Simulation summary

barium hafnium tin oxide Ba₄HfSnO₈ (Cmmm) | DFT (PBEsol) | volume of the conventional unit cell: 453.8 Å³ | number of atoms in the cell: 28
Sn11C (P3m1) | optPBE-vdW | volume of the conventional unit cell (Z = 1): 404.0 Å³
body-centered cubic gold | DFT (PBEsol) | volume of the conventional unit cell: 34.53 Å³ | number of atoms in the cell: 2 | volume per atom: 17.26 Å³
Zn₃STe₂ (Cm) | PET-MAD-S 1.6 (machine-learned potential) | volume of the conventional unit cell (24 atoms): 607.4 Å³ | volume per atom: 25.31 Å³
Ni2Pd6Te (C2/m) | DFT (PBEsol) | volume of the conventional unit cell: 527.4 Å³ | number of atoms in the cell: 36 | volume per atom: 14.65 Å³
intermetallic WNbRuNi (Pmmm) | optPBE-vdW | volume of the conventional unit cell: 58.88 Å³ | number of atoms in the cell: 4
Tl₂SeBr₆ (I4/m) | hybrid DFT (HSE06) | volume of the conventional unit cell: 594.9 Å³ | number of atoms in the cell: 18
Na2TaBr6 (Fm-3m) | DFT (PBEsol) | volume of the conventional unit cell (Z = 4): 1054 Å³ | volume per atom: 29.27 Å³
silver bismuth sulfide (R-3m) | r²SCAN+rVV10 | volume of the conventional unit cell (hexagonal axes): 262.3 Å³ | number of atoms in the cell: 12
intermetallic SrMgPt₂Ga₄ (Amm2) | PET-OMat-S (machine-learned potential) | volume of the conventional unit cell (Z = 2): 312.8 Å³
Ag3Sn (P-3m1) | DFT (PBEsol) | volume of the conventional unit cell (4 atoms): 75.18 Å³ | volume per atom: 18.80 Å³
intermetallic Mg₄LaAl₃ (P4/mmm) | PET-MAD-S 1.6 (machine-learned potential) | volume of the conventional unit cell: 191.3 Å³ | number of atoms in the cell: 8
CaWO4 (I41/a) | DFT (PBE) | volume of the conventional unit cell (Z = 4): 324.2 Å³ | volume per atom: 13.51 Å³
cobalt(II) telluride (I4/m) | r²SCAN+SOC | volume of the conventional unit cell: 307.0 Å³ | number of atoms in the cell: 16
Mg2Zn2S3Te (P3m1) | DFT (r2SCAN) | volume of the conventional unit cell (8 atoms): 187.2 Å³
yttrium scandium nitride Y₅ScN₄ (C2/m) | PET-OMat-S (machine-learned potential) | volume of the conventional unit cell (20 atoms): 353.7 Å³ | volume per atom: 17.69 Å³
intermetallic Au₂SnBi (Amm2) | PET-MAD-S 1.6 (machine-learned potential) | volume of the conventional unit cell (Z = 2): 193.9 Å³ | volume per atom: 24.24 Å³
MgTi2C (R-3m) | DFT (PBEsol) | volume of the conventional unit cell (hexagonal axes, Z = 3): 180.4 Å³ | volume per atom: 15.03 Å³
strontium gold magnesium germanide SrAu₂MgGe (Imm2) | BEEF-vdW | volume of the conventional unit cell: 234.6 Å³ | number of formula units Z: 2
CdZnSSe (R3m) | DFT (PBEsol) | volume of the conventional unit cell (hexagonal axes): 282.9 Å³ | number of atoms in the cell: 12
Sr4GaSi3 (Pmm2) | r²SCAN+rVV10 | volume of the conventional unit cell: 225.9 Å³ | number of atoms in the cell: 8
intermetallic BaPt (P6₃/mmc) | DFT (PBE) | volume of the conventional unit cell (4 atoms): 124.2 Å³
Sn₂ZrSe₄Te₂ (P3m1) | HSE06+D3(BJ) | volume of the conventional unit cell (Z = 1): 233.2 Å³
MgIrIn (Pmmm) | DFT (r2SCAN) | volume of the conventional unit cell (3 atoms): 61.32 Å³
intermetallic W₈Hg (I4/mmm) | GFN1-xTB (tight binding) | volume of the conventional unit cell (18 atoms): 308.2 Å³ | volume per atom: 17.12 Å³
scandium aluminum nitride Sc₃AlN₄ (Pm-3m) | DFT (PBE) | volume of the conventional unit cell: 86.98 Å³ | number of formula units Z: 1
intermetallic CuPtAg₄ (C2/m) | HISS | volume of the conventional unit cell: 195.7 Å³ | number of atoms in the cell: 12
Cd4SSe2Te (I-42m) | DFT (r2SCAN) | volume of the conventional unit cell: 470.1 Å³ | number of formula units Z: 2
calcium zinc nitride Ca₃ZnN (Pm-3m) | DFT (r2SCAN) | volume of the conventional unit cell (Z = 1): 115.4 Å³
intermetallic Rh₇Zn (Fm-3m) | PET-OMat-S (machine-learned potential) | volume of the conventional unit cell (Z = 4): 447.8 Å³ | volume per atom: 14.00 Å³
lead tin titanium oxide Pb₂SnTiO₆ (P4mm) | DFT (LDA) | volume of the conventional unit cell: 126.8 Å³ | number of atoms in the cell: 10
Li2BiAsO6 (R3) | DFT (PBE) | volume of the conventional unit cell (hexagonal axes, Z = 3): 346.0 Å³ | volume per atom: 11.53 Å³